- tetragonal cupric molybdate (P4/nbm): vdW-DF2 net magnetic moment 0.00 μB/formula unit
- cubic PbCa3N (Pm-3m): r2SCAN net magnetic moment 0.47 μB/formula unit
- orthorhombic PtY4S2 (Cmcm): r²SCAN+rVV10 (remark: the magnetic order is undecided) net magnetic moment 0.43 μB/formula unit
- tetragonal SnMg2GeP4 (I-4): HSEsol net magnetic moment 0.00 μB/formula unit
- AlMoO4 (Cmmm): r²SCAN+U net magnetic moment 0.00 μB/formula unit
- monoclinic Cu2HoO4 (C2/c): r2SCAN (remark: 4f moments left out) net magnetic moment 0.00 μB/formula unit
- hexagonal Zn5Ce (P6/mmm): RPBE+D3 (remark: other calculations of this phase find no net moment) net magnetic moment 0.77 μB/formula unit
- triclinic Nb15In16PdO48 (P1): r²SCAN+rVV10 net magnetic moment 0.00 μB/formula unit